Simulation summary

At the DFT-HSE06 level, half-Heusler LiMgBi (F-43m) shows a magnetic moment of 0.00 μB per formula unit.
At the DFT-HSE06 level, GaAsO4 (I-4) shows a magnetic moment of 0.00 μB per formula unit.
At the DFT-PBE level, ferroelectric α-K2ZnBr4 shows a magnetic moment of 0.00 μB per formula unit.
At the DFT-r2SCAN level, Ti8CoNi3 (P4/mmm) shows a magnetic moment of 0.00 μB per formula unit.
At the r²SCAN+U level, KNdMnWO6 (P21) (remark: 4f moments left out) shows a magnetic moment of 0.00 μB per formula unit.
At the DFT-r2SCAN level, Sc2OsAg (Fm-3m) shows a magnetic moment of 0.00 μB per formula unit.
At the DFT-r2SCAN level, Cu2(PO4)Cl (P21/c) (remark: the magnetic order is undecided) shows a magnetic moment of 0.00 μB per formula unit.
At the DFT-r2SCAN level, BaAu (Pnma) shows a magnetic moment of 0.00 μB per formula unit.
At the DFT-r2SCAN level, Y3PdSi3 (C2/m) shows a magnetic moment of 0.00 μB per formula unit.
According to r²SCAN+rVV10, NiBSb2 (P2/m) has a magnetic moment of 0.00 μB per formula unit.
At the r²SCAN+U level, WOF3 (P212121) shows a magnetic moment of 0.00 μB per formula unit.
At the r²SCAN+U level, MgNiTc2O6 (R3) shows a magnetic moment of 0.00 μB per formula unit.